Q: What does r²SCAN give for tetragonal In4MgNi (I4/mcm)?
A: The elastic constant C11 is 97.5 GPa, the elastic constant C12 is 40.3 GPa, the elastic constant C13 is 48.1 GPa, the elastic constant C33 is 100 GPa, the elastic constant C44 is 21.8 GPa and the elastic constant C66 is 26.4 GPa.

Task: estimate the r²SCAN result for monoclinic NNbTi4 (C2/c).
Answer: elastic constant C44 94.2 GPa, elastic constant C55 24.3 GPa, elastic constant C66 55.7 GPa, elastic constant C15 5.4 GPa, elastic constant C25 -1.3 GPa and elastic constant C35 -20.1 GPa

Task: estimate the r²SCAN result for tetragonal Au2F8Sr (I422).
Answer: elastic constant C11 40.5 GPa, elastic constant C12 25.8 GPa, elastic constant C13 26.3 GPa, elastic constant C33 55.5 GPa, elastic constant C44 15.7 GPa and elastic constant C66 16.8 GPa

Task: estimate the r²SCAN result for tetragonal HfMnN2 (I41/amd).
Answer: elastic constant C11 456 GPa, elastic constant C12 117 GPa, elastic constant C13 116 GPa, elastic constant C33 230 GPa, elastic constant C44 132 GPa and elastic constant C66 156 GPa

Task: estimate the r2SCAN+rVV10 result for monoclinic AgScSrTe3 (P21/m).
Answer: elastic constant C46 -0.9 GPa

Q: What does r²SCAN give for NaNiIO6 (P312)?
A: The elastic constant C11 is 235 GPa, the elastic constant C12 is 86.8 GPa, the elastic constant C13 is 24.3 GPa, the elastic constant C33 is 57.2 GPa, the elastic constant C44 is 20.3 GPa and the elastic constant C15 is -4.5 GPa.

Q: What does r²SCAN give for trigonal Nb2Ta4W3 (P-3m1)?
A: The elastic constant C11 is 311 GPa, the elastic constant C12 is 179 GPa, the elastic constant C13 is 194 GPa, the elastic constant C33 is 321 GPa, the elastic constant C44 is 67.1 GPa and the elastic constant C14 is 16.4 GPa.

Task: estimate the r²SCAN result for tetragonal FeIr5W4 (P4/mmm).
Answer: elastic constant C11 673 GPa, elastic constant C12 106 GPa, elastic constant C13 230 GPa, elastic constant C33 544 GPa, elastic constant C44 227 GPa and elastic constant C66 107 GPa

Q: What does r²SCAN give for CoNi6Cu (P4/mmm)?
A: The elastic constant C11 is 283 GPa, the elastic constant C12 is 177 GPa, the elastic constant C13 is 175 GPa, the elastic constant C33 is 288 GPa, the elastic constant C44 is 142 GPa and the elastic constant C66 is 140 GPa.

Q: What does r²SCAN give for monoclinic NdTaO4 (neodymium tantalate) (C2/c)?
A: The elastic constant C44 is 70.7 GPa, the elastic constant C55 is 73.0 GPa, the elastic constant C66 is 57.7 GPa, the elastic constant C15 is 24.7 GPa, the elastic constant C25 is 2.0 GPa and the elastic constant C35 is -21.6 GPa.

Task: estimate the r²SCAN result for orthorhombic Ca2Cu2O5 (Pna21).
Answer: elastic constant C11 120 GPa, elastic constant C12 25.8 GPa, elastic constant C13 65.5 GPa, elastic constant C22 95.9 GPa, elastic constant C23 44.4 GPa and elastic constant C33 191 GPa

Q: What does r²SCAN give for monoclinic Bi6O16P2Zr (C2)?
A: The elastic constant C44 is 34.8 GPa, the elastic constant C55 is 35.9 GPa, the elastic constant C66 is 6.2 GPa, the elastic constant C15 is -12.9 GPa, the elastic constant C25 is -8.0 GPa and the elastic constant C35 is -12.8 GPa.

Q: What does r²SCAN give for orthorhombic Ga3In2Sr3 (Cmcm)?
A: The elastic constant C44 is 28.9 GPa, the elastic constant C55 is 36.9 GPa and the elastic constant C66 is 32.5 GPa.

Task: estimate the r²SCAN result for NbVCr (Imma).
Answer: elastic constant C44 95.2 GPa, elastic constant C55 74.4 GPa and elastic constant C66 79.7 GPa

Task: estimate the r²SCAN result for tetragonal AuGa2SrZn (I-4m2).
Answer: elastic constant C11 113 GPa, elastic constant C12 29.5 GPa, elastic constant C13 55.8 GPa, elastic constant C33 102 GPa, elastic constant C44 24.2 GPa and elastic constant C66 20.7 GPa

Q: What does r²SCAN give for monoclinic Mg8RuZn2 (C2/m)?
A: The elastic constant C44 is 36.6 GPa, the elastic constant C55 is 11.3 GPa, the elastic constant C66 is 27.5 GPa, the elastic constant C15 is -8.0 GPa, the elastic constant C25 is 2.2 GPa and the elastic constant C35 is 8.1 GPa.